Computed values

Calculations on La₆AsP₃Se₂ [C2, no. 5] (+2.4% biaxial strain parallel to (100), zero out-of-plane strain) with PET-OMat-S (machine-learned potential) yield a softest optical mode frequency at q = 0 (negative if unstable) of 83.29 cm-1.
Calculations on CdAsS₂Br [C2/m, no. 12] with DFT-r2SCAN yield an a-axis length of 13.06 Å, a unit-cell parameter b of 3.767 Å, a lattice parameter c of 9.849 Å, a D_calc of 4.542 g/cc, an average nearest-neighbour interatomic distance of 2.474 Å and a conventional-cell β of 91.64 degrees.
Calculations on Ca migration by the vacancy mechanism in scheelite-type CaMoO4 [I41/a] (charge: 2, path: the easiest) with HSE06 on a learned potential's paths yield a migration energy ΔEm of 1.81 eV.
With DFT-r2SCAN, we obtain for LaPd2Sn [Pnma] a number of electrons in occupied 5s states per Sn atom of 1.3, a normalized first moment of the occupied Sn 5s projected density of states about EF of -7.96 eV, a number of electrons in occupied 5p states per Sn atom of 2.8 and a normalized first moment of the occupied Sn 5p projected density of states about EF of -2.87 eV.
With DFT-r2SCAN, we obtain for BaNb₃S₆ [P6₃/mcm, no. 193] an interband contribution to ε2 at 0.5 eV of 0.27, an interband contribution to ε2 at 0.75 eV of 0.00, an interband contribution to ε2 at 1 eV of 0.00, an interband contribution to ε2 at 1.25 eV of 0.00, an interband contribution to ε2 at 1.5 eV of 0.00 and an interband contribution to ε2 at 2 eV of 3.3.
With DFT-r2SCAN, we obtain for Ir₂VAl [P4/mmm, no. 123] a largest magnetic moment from the spin density integrated over an atomic sphere of 0.77 μB.
With HSE06 + SOC, we obtain for the In₀.₁₂₅Ga₀.₈₇₅As₀.₆₈₇₅Sb₀.₃₁₂₅–GaAs heterointerface, (001) orientation, at the in-plane lattice constant of GaAs a conduction band discontinuity ΔEc (positive if higher in GaAs) of 0.038 eV, a valence band discontinuity ΔEv (positive if higher in In₀.₁₂₅Ga₀.₈₇₅As₀.₆₈₇₅Sb₀.₃₁₂₅) of 0.521 eV, a theoretical band gap Eg of In₀.₁₂₅Ga₀.₈₇₅As₀.₆₈₇₅Sb₀.₃₁₂₅ of 0.745 eV and a theoretical band gap Eg of GaAs of 1.304 eV.
With DFT-HSE06, we obtain for PuP₂H₈Cl₆ [Fm3̄m, no. 225] a theoretical band gap Eg of 3.2 eV.
With PET-OMAD-S (machine-learned potential), we obtain for Au2PBi [I-42d] an isotropic shear modulus μ (Hill approximation) of 15.67 GPa, a Young's modulus E in the Hill approximation of 44.19 GPa, a single-crystal elastic constant C11 of 79.99 GPa, a single-crystal elastic constant C12 of 69.18 GPa, a single-crystal elastic constant C13 of 76.49 GPa and a single-crystal elastic constant C33 of 201.2 GPa.
Calculations on a CuRhO₂(101̄4)/Mg₂Si(110) junction with r²SCAN+rVV10 yield a shortest nearest-neighbor distance across the interface of 1.74 Å.
Calculations on La3Pt3Ga [C2/m] with DFT-r2SCAN yield a g(EF) of 0.68 per eV per atom.
With the study of doping limits (r²SCAN, against HSE06's band edges), we obtain for Cs2Ga2Sb2O7 [P-3m1] an n-type doping limit below the conduction band minimum of 0.71 eV.
Calculations on Au4Li2Pd [Immm] with DFT-PBEsol yield a bulk modulus of 118 GPa.
With r²SCAN+U, we obtain for FeCr(PO4)2 [R3] a Pugh's ductility index (B/G) of 2.39, a longitudinal acoustic velocity of 8.42 km/s, a speed of sound (transverse waves) of 4.36 km/s, a Debye sound velocity vD of 4.89 km/s, a θ_Debye of 641 K and a minimum lattice thermal conductivity κ_min of 1.9 W/mK.
Calculations on SnZrCl₆ [R3̄, no. 148] (under uniaxial strain of -0.8% in the [0001] direction) with DFT (LDA) yield a softest optical mode frequency at q = 0 (negative if unstable) of 52.83 cm-1.
Calculations on SmIr₂Ge₂ [P4/nmm, no. 129] with DFT-r2SCAN yield a bare Drude plasma energy of 3.99 eV, a minimum principal-axis bare plasma energy ħω_p,min of 2.15 eV, a lowest bulk plasmon energy of 18.67 eV, a solar absorptance αs (opaque) of 45 %, a luminous transmittance T_lum for a 10 nm thin film of 28 % and a width of the hyperbolic region of 0.00 eV.
Calculations on a sheet of WMoS3Se [C2/m] (3 layers) with r²SCAN+D3(BJ) (remark: doubtful) yield a surface electron affinity of 4.0 eV.
With DFT-r2SCAN, we obtain for Nd2RuOsP2O2 [P-4m2] a NN Nd–O separation of 2.33 Å, a NN Os–P separation of 2.33 Å and a NN Ru–P separation of 2.33 Å.
With DFT-PBEsol, we obtain for Fe₂Co₂Pd₃ [R3m, no. 160] a density of states N(E) averaged over approximately EF ± 0.2 eV of 1.140 states/eV per atom, a DOS spin polarization near EF of -65.39 % and a highest spin moment of any atom of 2.822 μB.
Calculations on K₄Pu₃SbTe₈ [R3̄m, no. 166] with r²SCAN+rVV10 yield a distance to the convex hull of 0.0 meV atom⁻¹, an E_coh of 3.60 eV per atom, a D_calc of 5.82 g/cc and a formation energy per atom including spin-orbit coupling of -1.225 eV per atom.
Calculations on wurtzite boron phosphide [P6₃mc, no. 186] with DFT-r2SCAN (remark: signs depend on the cell's orientation) yield an ionic contribution to the electro-optic coefficient r13 of 0.05 pm/V, an ionic contribution to the electro-optic coefficient r51 of 0.07 pm/V and an ionic contribution to the electro-optic coefficient r33 of -0.22 pm/V.
With DFT-r2SCAN, we obtain for NiIrSi₂ [Pmc2₁, no. 26] a modulus of rigidity (G) of 92 GPa and a modulus of elasticity in tension of 239 GPa.
Calculations on Pb4SnTe5 [R-3m] (-3% biaxial strain in the (0001) plane) with GFN1-xTB (tight binding) yield a softest optical mode frequency at q = 0 (negative if unstable) of 47.66 cm-1.
Calculations on NbTiZnIn [P4mm, no. 99] (in the HfTiZnIn lattice) with r²SCAN-L yield a theoretical band gap Eg of 0.0 eV.